First-principles data

Crystal & Space group & System & Theory & Remark & Result \\
\hline
hexagonal La$_{3}$RhCu$_{2}$In$_{3}$ & P-62m & - & r²SCAN & - & elastic tensor component C$_{11}$ 88.2 GPa; elastic tensor component C$_{12}$ 45.4 GPa; elastic tensor component C$_{13}$ 70.2 GPa; elastic tensor component C$_{33}$ 94.4 GPa; elastic tensor component C$_{44}$ 36.6 GPa \\
YCo2Al5 & Immm & - & r²SCAN & metallic, and in good metals electrons carry most of the heat & K/G 2.01; speed of longitudinal sound waves 6.35 km/s; v$_{t}$ 3.47 km/s; mean acoustic wave velocity 3.87 km/s; θ$_{Debye}$ 456 K; theoretical minimum κ$_{L}$ 1.2 W m⁻¹ K⁻¹ \\
orthorhombic CaLaPdZn$_{2}$ & Imm2 & (100) biaxial strain, ε$_{∥}$ = +2.4%, ε$_{⊥}$ = 0 & SevenNet-l3i5 (machine-learned potential) & - & strain-induced change in total energy 7.882 meV/atom; direction-averaged in-plane stress σ$_{ip}$ (positive for tension) 2.131 GPa \\
T′-Eu$_{2}$CuO$_{4}$ & - & - & r²SCAN & - & elastic shear modulus 71.8 GPa; tensile modulus 186 GPa; Poisson ratio 0.29; ρ$_{calc}$ 7.95 g/cm^3; bulk modulus 145 GPa; elastic anisotropy (universal index) 1.2 \\
V3Nb3Pt2 & Pmm2 & - & GGA-PBEsol & - & min. optical phonon freq. at Γ (imag. as negative) 67.66 cm-1 \\
cubic YGa & Pm-3m & - & r²SCAN & - & absorption cross section per particle volume (C$_{abs}$/V) for a small sphere immersed in water, 400 to 700 nm 11 μm²/μm³; absorption cross section per particle volume (C$_{abs}$/V) for a small sphere immersed in water, 700 to 1350 nm 3.0 μm²/μm³ \\
BaB2Se4 & Cccm & B vacancy & r2SCAN+rVV10 with HSE06 band edges & - & ε(−1/−2) − E$_{v}$ 1.67 eV; E$_{c}$ − ε(−1/−2) 0.87 eV; ε(−2/−3) − E$_{v}$ 2.07 eV; E$_{c}$ − ε(−2/−3) 0.47 eV \\
MgZrPd2Ag2In2 & P-4m2 & - & r²SCAN & - & unscreened Drude plasma energy 4.18 eV; lowest bare plasma energy over all polarisations 3.70 eV; lowest plasmon energy ħω_pl 11.87 eV; plasmonic FOM (−Re ε/Im ε) at 633 nm 0.21; solar absorptance α$_{s}$ (opaque) 43 %; visible light transmittance of a 10 nm film 33 % \\
monoclinic LaAuSn$_{2}$ & P2$_{1}$/m & - & r²SCAN & - & reflectance (λ = 450 nm) 56 %; reflectance (λ = 550 nm) 55 %; reflectance (λ = 633 nm) 55 %; reflectance (λ = 650 nm) 56 % \\
rhombohedral Mg$_{3}$CuZn$_{8}$ & R3m & - & r²SCAN & - & reflectance (λ = 450 nm) 78 %; reflectance (λ = 550 nm) 78 %; reflectance (λ = 633 nm) 75 %; reflectance (λ = 650 nm) 74 % \\
monoclinic Ga$_{2}$S$_{3}$ & Cm & - & r2SCAN+rVV10 & - & elastic tensor component C$_{11}$ 29.2 GPa; elastic tensor component C$_{12}$ 18.5 GPa; elastic tensor component C$_{13}$ 18.3 GPa; elastic tensor component C$_{22}$ 107 GPa; elastic tensor component C$_{23}$ 10.8 GPa; elastic tensor component C$_{33}$ 60.2 GPa \\
(100) orthorhombic La$_{3}$Au$_{4}$Ge$_{4}$ surface & Immm & outermost layer La$_{3}$Au$_{4}$Ge$_{4}$, subsurface La$_{3}$Au$_{4}$Ge$_{4}$ & r²SCAN & - & tensile surface stress τ averaged over in-plane directions 1.1 N/m \\